DFT results

| Compound | Space group | Case | Functional | Remark | Result |
|---|---|---|---|---|---|
| tetragonal AgGaS4Si | #82 | Sn substitutional on Ga, in the growth regime where the defect forms most readily | r2SCAN with HSE06 band edges | - | formation energy with Fermi level in mid gap 0.76 eV |
| monoclinic GeNSr2Zn | #11 | - | optB88-vdW | - | density of states within about 0.2 eV of the Fermi level 0.540 states/eV per atom |
| CsCl-type rhodium aluminide | - | Ru substitutional on Al, 6.25% Ru-doped | DFT-HSE06 | - | density of states within about 0.4 eV of the Fermi level 0.194 states/eV per atom; spin polarisation near the Fermi level 3.50 % |
| rhombohedral Ag3Mg4Sn | #166 | - | DFT-r2SCAN | - | net moment 0.00 μB per atom |
| hexagonal FeCm4OS6 | #186 | - | DFT-r2SCAN | - | electron density of states mass 5.5 m_e; effective density of conduction states at 300 K 3.3e+20 per cm³; distance to the next conduction band of its spin 0.10 eV; distance to the conduction bottom of the other spin 1.27 eV; hole mass 13 m_e; hole density of states mass 6.5 m_e |
| alpha-quartz silicon dioxide | - | Na interstitial defect next to a Mg substitutional on Si | DFT-HSE06 | the host may rearrange around Mg_Si–Na_i(+2); the host may rearrange around Mg_Si–Na_i(+1) | transition level above valence band (+2/+1) 0.36 eV; transition level below conduction band (+2/+1) 7.42 eV |
| c-elemental silicon | - | substitutional Sn next to substitutional Al | DFT-HSE06 | - | binding energy (positive if they attract) (Fermi level at mid-gap) -0.07 eV; binding energy (positive if they attract) (Fermi level at the conduction band's bottom) -0.07 eV |
| RbAgNiCl6 | P312 | - | DFT-HSE06 | - | sizes of the largest moments within atomic spheres (Ni) 1.69 μB; sizes of the largest moments within atomic spheres (Ag) 0.63 μB; sizes of the largest moments within atomic spheres (Cl) 0.23 μB |
| Rb2AgBiCl6 | Fm-3m | - | optB86b-vdW | - | density 3.81 g/cm³; energy above competing phases 32 meV/atom |
| YCuZnAs2 | P3m1 | - | DFT-r2SCAN | - | largest shear thickness coupling k2 4.5 %; largest clamped film e31f 0.71 C/m²; largest harvesting figure 2.1 GPa |
| orthorhombic Ca2HfO4 | #55 | - | G0W0@r2SCAN (with r2SCAN's spin-orbit coupling added) | - | calculated least direct gap by G0W0 with spin-orbit coupling 6.27 eV; calculated excess of the least direct gap over the band gap by G0W0 with spin-orbit coupling 0.00 eV |
| tetragonal IrSr2 | #140 | - | DFT-r2SCAN | - | volume 30.2 Å³ per atom |
| monoclinic AsPTe4Y6 | #11 | 2/2 SL | MS-PBEl | - | calculated band gap 0.00 eV |
| monoclinic Cd2MgS7Zn4 | #8 | neutral vacant S site (site 3 of 7), relative to the pure elements, supercell of 28 atoms | DFT-PBEsol | - | defect formation energy 2.88 eV |
| orthorhombic Mg2S4Sn | #62 | Al substitutional on Mg, under growth conditions most conducive to the defect, on the 4a site at (0, 0, 0) | r2SCAN with HSE06 band edges | - | formation energy with Fermi level at valence band top (charge +1) -1.23 eV; formation energy with Fermi level at valence band top (charge -1) 4.26 eV |
| monoclinic BiCdCs2H | #11 | - | r2SCAN+rVV10 | - | mean Bader charge (Cs) 0.71 e; mean Bader charge (Cd) 0.17 e; mean Bader charge (Bi) -1.06 e; mean Bader charge (H) -0.54 e |